Computed values

[r2SCAN+rVV10] (C2H6OS)(CHBr3) (Cc): energy offset between the first and second valence bands = 0.01 eV
[r2SCAN+rVV10] Tl3PaSn2S6 (C2/m): energy offset between the first and second valence bands = 0.13 eV
[r2SCAN+rVV10] C5H4NI (Fdd2): energy offset between the first and second valence bands = 0.00 eV
[r2SCAN+rVV10] Ca3LaAs3 (P213): energy offset between the first and second valence bands = 0.00 eV
[r2SCAN+rVV10] Y3BiSe6 (P21/m): energy offset between the first and second valence bands = 0.07 eV
[r2SCAN] Ba3Tm4O9 (R32): energy offset between the first and second valence bands = 0.05 eV
[r2SCAN+rVV10] NaTlBaCl6 (P312): energy offset between the first and second valence bands = 0.00 eV
[r2SCAN] Ca(PF6)F (P-1): energy offset between the first and second valence bands = 0.05 eV
[r2SCAN] Na4CdGe2Se6 (C2): energy offset between the first and second valence bands = 0.01 eV
[r2SCAN+rVV10] Sc(NH3)Cl3 (P-1): energy offset between the first and second valence bands = 0.02 eV
[r2SCAN+rVV10] In4SeS5 (Pmmn): energy offset between the first and second valence bands = 0.04 eV
[r2SCAN+rVV10] CsSnICl2 (P21/m): energy offset between the first and second valence bands = 0.00 eV